Computed values

monoclinic SrGa4ThN6 (strontium gallium thorium nitride) (space group Cm), (110) surface / DFT (PBEsol) / surface energy 1.3 J/m2
SrCu2O3 (space group Cmmm), (111) surface, ending in O over Cu / r2SCAN meta-GGA / surface energy 0.9 J/m2